First-principles data

1. La2InSi [P4/mmm]: DFT (PBEsol) cell volume V (4 atoms) 106.3 Å³